Computed values

Compound	Symmetry	Theory	Result
KHg2InF8	P-1	HSE	computed smallest direct gap 4.11 eV; computed SOC-corrected band gap 3.80 eV; computed direct gap Eg,dir with spin-orbit coupling included 4.01 eV
Bi3B6O14	P1	HSE	computed smallest direct gap 1.07 eV; computed SOC-corrected band gap 0.76 eV
Ca4N2S	Pnma	HSE	computed smallest direct gap 3.01 eV
CaCl2F8	I422	HSE	computed smallest direct gap 5.34 eV
C3H7Br2NO2Pb	P21/c	HSE	computed smallest direct gap 3.22 eV; computed SOC-corrected band gap 2.65 eV; computed direct gap Eg,dir with spin-orbit coupling included 2.65 eV
K2Zn(NH2)4	P21/c	HSE	computed smallest direct gap 3.72 eV
SrBr2·H2O	Pnma	HSE	computed smallest direct gap 5.52 eV; computed SOC-corrected band gap 5.39 eV; computed direct gap Eg,dir with spin-orbit coupling included 5.39 eV
NaLiS	P4/nmm	HSE06+D3	computed smallest direct gap 4.71 eV; crystallographic density Dx 2.15 g/cm³; E_compound − E_competing phases -39 meV/atom